{"formula": "Ga5P2AsBi2", "sg": "#5", "xc": "PET-OMat-S (machine-learned potential)", "volume of the unit cell (Z = 2) [Å³]": 518.4}
{"formula": "Mg4Cd2P2ICl5", "sg": "#139", "xc": "PET-OMat-S (machine-learned potential)", "volume of the conventional unit cell [Å³]": 643.5, "number of formula units Z": 2}
{"formula": "LaBiO2S", "sg": "P21/m", "xc": "MACE-MPA-0 (machine-learned potential)", "volume of the unit cell [Å³]": 206.8, "number of atoms in the cell": 10}
{"formula": "IrGe", "sg": "Pnma", "xc": "HSEsol", "volume of the conventional unit cell (Z = 4) [Å³]": 120.6, "volume per atom [Å³]": 15.07}
{"formula": "LaPd3Al2", "sg": "#191", "xc": "DFT-r2SCAN", "volume of the unit cell (Z = 1) [Å³]": 109.7}
{"formula": "Rb2BaCd2O4", "sg": "#12", "xc": "MS1", "volume of the conventional unit cell [Å³]": 391.7, "number of formula units Z": 2}
{"formula": "ZrAl2Si", "sg": "Cmcm", "xc": "DFT-PBEsol", "conventional cell volume (Z = 4) [Å³]": 264.1, "volume per atom [Å³]": 16.50}
{"formula": "Li2(BH4)Br", "sg": "#33", "xc": "DFT-r2SCAN", "unit-cell volume (32 atoms) [Å³]": 394.9}
{"formula": "PtNi3Si4", "sg": "Pm", "xc": "SevenNet-0 (machine-learned potential)", "unit-cell volume (Z = 1) [Å³]": 103.9}
{"formula": "Ti2B2N", "sg": "R-3m", "xc": "DFT-PBE", "volume of the unit cell (hexagonal axes, Z = 3) [Å³]": 135.2, "volume per atom [Å³]": 9.010}
{"formula": "HfZrO4", "sg": "#59", "xc": "DFT-r2SCAN", "volume of the conventional unit cell (12 atoms) [Å³]": 133.4, "volume per atom [Å³]": 11.12}
{"formula": "Ag8InSn2", "sg": "#12", "xc": "DFT-HSE06", "unit cell volume [Å³]": 424.1, "number of atoms in the cell": 22}
{"formula": "IrPt2B3", "sg": "P63/mmc", "xc": "DFT-r2SCAN", "unit cell volume [Å³]": 129.8, "number of formula units Z": 2, "volume per atom [Å³]": 10.82}
{"formula": "L12 LaSn3", "xc": "PET-OMat-S (machine-learned potential)", "unit cell volume (Z = 1) [Å³]": 111.8}
{"formula": "MnCo4Al2In", "sg": "#47", "xc": "DFT-PBEsol", "cell volume V (Z = 1) [Å³]": 96.78, "volume per atom [Å³]": 12.10}
{"formula": "In", "sg": "P63/mmc", "xc": "DFT (LDA)", "volume of the unit cell [Å³]": 99.71, "number of atoms in the cell": 4, "volume per atom [Å³]": 24.93}
{"formula": "SrMgCdInSn", "sg": "C2", "xc": "DFT-r2SCAN", "unit-cell volume [Å³]": 276.4, "number of formula units Z": 2}
{"formula": "α-ZnP2O6", "sg": "#15", "xc": "r2SCAN+rVV10", "unit cell volume [Å³]": 402.8, "number of atoms in the cell": 36}
{"formula": "Na3Li3Cl4I2", "sg": "P2/m", "xc": "PET-MAD-S 1.6+D3(BJ) (machine-learned potential)", "unit cell volume [Å³]": 264.9, "number of formula units Z": 1}
{"formula": "TaNb2Os3Rh6", "sg": "C2/m", "xc": "DFT-HSE06", "unit cell volume [Å³]": 344.9, "number of atoms in the cell": 24, "volume per atom [Å³]": 14.37}
{"formula": "ScFe6Ge6", "sg": "P6/mmm", "xc": "DFT-r2SCAN", "unit-cell volume [Å³]": 179.9, "number of atoms in the cell": 13, "volume per atom [Å³]": 13.84}
{"formula": "GeSe2O8", "sg": "C2/m", "xc": "r2SCAN+rVV10", "cell volume (22 atoms) [Å³]": 296.8}
{"formula": "ZnCdHgSe3", "sg": "#156", "xc": "r2SCAN+SOC", "conventional cell volume [Å³]": 161.0, "number of formula units Z": 1}
{"formula": "AgBi2O3F", "sg": "#11", "xc": "DFT-PBEsol", "unit cell volume [Å³]": 226.0, "number of formula units Z": 2}
{"formula": "Ra2HfO4", "sg": "#62", "xc": "DFT-HSE06", "cell volume (28 atoms) [Å³]": 581.8}
{"formula": "Ba2HfPdO6", "sg": "Fm-3m", "xc": "PET-OMat-S+D3(BJ) (machine-learned potential)", "unit cell volume [Å³]": 549.3, "number of atoms in the cell": 40}
{"formula": "CoAl2TeO8", "sg": "#65", "xc": "SevenNet-l3i5 (machine-learned potential)", "conventional cell volume (Z = 2) [Å³]": 240.3, "volume per atom [Å³]": 10.01}
{"formula": "In5P4Sb", "sg": "Imm2", "xc": "PET-OMAD-S (machine-learned potential)", "volume of the conventional unit cell [Å³]": 539.7, "number of formula units Z": 2, "volume per atom [Å³]": 26.98}
{"formula": "PdCdSb", "sg": "#216", "xc": "DFT-PBE", "unit cell volume [Å³]": 270.4, "number of formula units Z": 4, "volume per atom [Å³]": 22.53}
{"formula": "HfZr", "sg": "#166", "xc": "DFT-PBE", "unit cell volume (hexagonal axes, 6 atoms) [Å³]": 137.3, "volume per atom [Å³]": 22.89}
{"formula": "YAgSnPbS4", "sg": "P2/m", "xc": "MACE-MPA-0 (machine-learned potential)", "unit-cell volume (8 atoms) [Å³]": 191.4, "volume per atom [Å³]": 23.92}
{"formula": "Mg4V6WO16", "sg": "#217", "xc": "PBE+U", "volume of the conventional unit cell [Å³]": 832.7, "number of formula units Z": 2}